When monoclinic AlBN₂ (P2) is calculated with DFT-r2SCAN, the unit cell volume is 258.4 Å³ and the number of formula units Z is 7.
When Ba2SrSi6 (P-3m1) is calculated with DFT-PBEsol, the unit cell volume is 216.2 Å³ and the number of formula units Z is 1.
When cubic SnGeO₄ (F4̄3m) is calculated with DFT-r2SCAN, the unit cell volume is 592.8 Å³ and the number of formula units Z is 4.
When cubic SrF2 (Fm-3m) is calculated with DFT-PBEsol, the unit cell volume (12 atoms) is 191.5 Å³.
When monoclinic Rb₂SrNpO₄ (P2/m) is calculated with r2SCAN+U, the unit cell volume (Z = 1) is 149.9 Å³ and the volume per atom is 18.74 Å³.
When orthorhombic TiV₃O₈ (Cmmm) is calculated with SevenNet-0 (machine-learned potential), the unit cell volume (24 atoms) is 251.2 Å³.
When orthorhombic NiIn₅ (Pmma) is calculated with DFT-r2SCAN, the unit cell volume is 268.1 Å³ and the number of atoms in the cell is 12.
When VCo3Si4 (R3) is calculated with DFT-r2SCAN, the unit cell volume (hexagonal axes, Z = 3) is 271.0 Å³.